First-principles data

[r2SCAN+rVV10] film of Al(110) on RuSb₂(010), fit 3 (remark: this method failed a lab check: work of separation): work of separation per unit area = 1.72 J/m2
[r2SCAN+rVV10] LiGaO₂(010)/Pt(001) interface (remark: this method failed a lab check: a work of adhesion's change between two substrates): interface separation energy = 1.67 J/m2, Wad (capped at 2γ_metal) = 1.67 J/m2, wetting angle θ = 109 °
[r2SCAN+rVV10] film of NaBr(100) on PbSe(100): work of separation per unit area = 0.505 J/m2, shortest nearest-neighbor distance across the interface = 3.03 Å, interfacial dipole shift = -0.449 eV
[r2SCAN+rVV10] film of Sr₃P₄(010) on AlP(110): work of separation per unit area = 1.09 J/m2, shortest nearest-neighbor distance across the interface = 2.41 Å, interfacial dipole shift = -1.37 eV